Calculated properties

[r²SCAN+rVV10] Nb2O3F3 (R-3m): unit-cell volume (hexagonal axes) = 372.2 Å³, number of atoms in the cell = 24